Calculated properties

[hybrid DFT (HSE06)] AlNa2KP2 in Ibam: theoretical direct gap E_g^dir = 1.93 eV, theoretical band gap with SOC = 1.81 eV
[hybrid DFT (HSE06)] 4H-BaMnO3 in P63/mmc: theoretical direct gap E_g^dir = 3.38 eV
[hybrid DFT (HSE06)] LiF: theoretical direct gap E_g^dir = 11.67 eV, theoretical band gap with SOC = 11.65 eV; vs measured: band gap = 13.6 eV (direct, at zone centre), band gap = 13.7 eV (single crystal, direct)
[hybrid DFT (HSE06)] Ga4ZnCdS8 in P-4: theoretical direct gap E_g^dir = 3.40 eV, theoretical band gap with SOC = 3.38 eV